Q: What does r²SCAN give for CaYSe2 [P4/mmm]?
A: The unit cell volume (Z = 1) is 98.81 Å³.

Q: What does r²SCAN give for YFe2P2 [I4/mmm]?
A: The unit cell volume (10 atoms) is 137.3 Å³.

Q: What does r²SCAN give for molybdenum iron carbide (Mo2Fe21C6) [Fm-3m, no. 225]?
A: The unit cell volume (116 atoms) is 1160 Å³.

Task: estimate the r²SCAN result for lithium samarium dysprosium sulfide (Li4SmDy3S8) [R-3m, no. 166].
Answer: conventional cell volume (hexagonal axes) 990.2 Å³, number of formula units Z 3 and volume per atom 20.63 Å³